| crystal | symmetry | case | theory | result |
|---|---|---|---|---|
| Sr$_{8}$PtSi$_{2}$O$_{14}$ | C2 | electrons | HSE06 + spin-orbit coupling | S at carrier concentration 1e+18 cm⁻³ and T = 900 K -735 μV/K; S at carrier concentration 1e+19 cm⁻³ and T = 900 K -536 μV/K; S at carrier concentration 1e+20 cm⁻³ and T = 900 K -337 μV/K; S at carrier concentration 1e+21 cm⁻³ and T = 900 K -126 μV/K |
| CsAgCaCl$_{4}$ | P2$_{1}$/m | - | r²SCAN+rVV10 | NN Ag–Cl separation 2.52 Å; NN Ca–Cl separation 2.68 Å; NN Cs–Cl separation 3.28 Å |
| AlGeTaO6 | P42nm | +3% uniaxial strain along [001] | r2SCAN | hole conductivity effective mass (directional harmonic mean) 1.574 m_e; E$_{strain}$ 11.29 meV per atom; longitudinal stress in uniaxial tension (+) or compression (−) 12.10 GPa |
| C$_{6}$H$_{15}$ClN$_{2}$S | P$\bar{1}$ | - | r²SCAN+rVV10 | electron effective mass for density of states calculations 6.8 m_e; effective density of states in the conduction band at 300 K 4.4e+20 per cm³; energy of the next conduction band above the lowest one 0.04 eV; m$_{h}$* 34 m_e; density-of-states mass m$_{d}$* for holes 23 m_e; valence band effective density of states N$_{v}$ at 300 K 2.7e+21 per cm³ |
| FeCo3Ge | R-3m | - | r2SCAN | rigidity modulus 97 GPa; Young's modulus (Y) 252 GPa |
| Na$_{4}$IrO$_{5}$ | P$\bar{1}$ | - | r2SCAN | asymptotic Curie temperature -130 K |
| Cr$_{2}$AmF$_{12}$ | P$\bar{1}$ | - | r²SCAN+U+rVV10 | density-of-states mass m$_{d}$* for holes 5.3 m_e; valence band effective density of states N$_{v}$ at 300 K 3e+20 per cm³; ΔE to next VB (same spin) 0.03 eV; ΔE to VB top of opposite spin 1.65 eV |
| La$_{6}$Sb$_{2}$Te$_{3}$Se | C2/m | - | r²SCAN+rVV10 | Se 4p PDOS at E$_{F}$ (states/eV/Se atom) 0.043 |